First-principles data

Calculations on LiAg2ScF6 [P2_1/c] with r²SCAN yield an energy above the convex hull of 5 meV atom⁻¹, a cohesive energy per atom of 4.47 eV atom⁻¹ and a volumetric mass density of 5.12 g/cc.

With r2SCAN+rVV10, we obtain for Tl3AsSe3 [R3m] an energy above the convex hull of 0.0 meV atom⁻¹, a cohesive energy per atom of 2.97 eV atom⁻¹, a volumetric mass density of 7.63 g/cc and an E_form (SOC) of -0.315 eV atom⁻¹. Measurements on it find a density of 7.83 g/cm³.

Calculations on Ba3Y4O9 [R32] with r²SCAN yield an energy above the convex hull of 24 meV atom⁻¹, a cohesive energy per atom of 6.47 eV atom⁻¹ and a volumetric mass density of 5.55 g/cc.

Calculations on Cs6ICl5 [C2/m] with r2SCAN+rVV10 yield an energy above the convex hull of 51 meV atom⁻¹, a cohesive energy per atom of 3.26 eV atom⁻¹, a volumetric mass density of 3.48 g/cc and an E_form (SOC) of -2.198 eV atom⁻¹.

With r²SCAN, we obtain for RbKZnPb [Amm2] an energy above the convex hull of 11 meV atom⁻¹, a cohesive energy per atom of 1.68 eV atom⁻¹, a volumetric mass density of 4.27 g/cc and an E_form (SOC) of -0.217 eV atom⁻¹.

Calculations on Cs2Bi(CO3)2 [C2/m] with r²SCAN yield an energy above the convex hull of 66 meV atom⁻¹, a cohesive energy per atom of 4.86 eV atom⁻¹, a volumetric mass density of 4.64 g/cc and an E_form (SOC) of -1.572 eV atom⁻¹.

With r2SCAN+U, we obtain for Ca5V3O12 [Pnma] an energy above the convex hull of 0.0 meV atom⁻¹ and a volumetric mass density of 3.22 g/cc.

With r²SCAN, we obtain for LiSrAmTeO6 [Pc] an energy above the convex hull of 19 meV atom⁻¹, a cohesive energy per atom of 4.88 eV atom⁻¹, a volumetric mass density of 7.50 g/cc and an E_form (SOC) of -2.388 eV atom⁻¹.